Computed values

| crystal | space group | system | functional | remark | result |
|---|---|---|---|---|---|
| tetragonal MnSrGe | P4/nmm | - | r²SCAN+rVV10 | - | arithmetic mean of the phonon frequencies 140 1/cm; ΘD from the first moment of the phonon DOS 268 K; max. phononic bandgap width 0 1/cm; zero-point energy correction 26.0 meV/atom; specific heat cv at 298 K 0.334 J/(g K) |
| tetragonal GaPd₄La₂As₃ | P-4m2 | - | DFT (r2SCAN) | - | Bader partial charge averaged over La sites 1.63 e; Bader partial charge averaged over Pd sites -0.54 e; Bader partial charge averaged over Ga sites 0.26 e; Bader partial charge averaged over As sites -0.46 e |
| Zn2SiSe4 | I-42m | - | DFT (r2SCAN) | - | lattice vibrational free energy at 50 K 33 meV/atom; lattice vibrational free energy at 100 K 29 meV/atom; lattice vibrational free energy at 200 K 9 meV/atom; lattice vibrational free energy at 298 K -22 meV/atom; lattice vibrational free energy at 600 K -158 meV/atom; lattice vibrational free energy at 1000 K -397 meV/atom |
| tetragonal GaTiY | P4/nmm | - | DFT (r2SCAN) | - | calculated VBM–CBM gap 0.00 eV |
| TaN(100)–ML BiOI interface | - | - | r²SCAN+rVV10 with HSE06 band edges | this method failed a lab check: a barrier's change between two contacts, against spectra | barrier height ΦBp 2.85 eV |
| tetragonal GaPt₉Y₂ | P4/mmm | - | DFT (r2SCAN) | - | enthalpy of formation -0.85 eV per atom |
| monoclinic AlIn₂Sr₂ | C2/m | - | DFT (r2SCAN) | - | density of states at the Fermi level 0.42 per eV per atom |
| orthorhombic AgCs₂Br₂F₂ | Cmce | - | hybrid DFT (HSE06) | - | calculated minimum direct energy gap 1.89 eV |
| orthorhombic NbHf₂Ge₆ | C222 | - | DFT (r2SCAN) | - | intensity reflection coefficient at 450 nm 59 %; intensity reflection coefficient at 550 nm 56 %; intensity reflection coefficient at 633 nm 58 %; intensity reflection coefficient at 650 nm 58 % |
| tetragonal Ni₂Mn | I4₁/amd | - | PBEsol+DMFT at 600 K with a fixed double counting | - | percentage of magnetic-ion-derived states at the poorer edge of the DMFT gap Eg, reported as 0 if Eg is zero or set by a wide band 0.00 % |
| cubic Bi₃LaBa₄O₁₂ | Im-3m | - | DFT (r2SCAN) | - | unscreened free-carrier plasma energy ħω_p 1.78 eV; lowest-energy plasmon 1.00 eV; width of the transparency window above the plasmon 0.57 eV; absorptance averaged over the solar spectrum in the opaque limit 79 %; luminous transmittance T_lum for a 10 nm thin film 75 %; average interband ε₂ between 800 and 2500 nm 1.4 |
| orthorhombic Li₂CsH₆N₃ | Cmcm | P_N (5-fold site), site fraction 1/12 | MACE-MPA-0 (machine-learned potential) | - | substitutional energy 0.78 eV |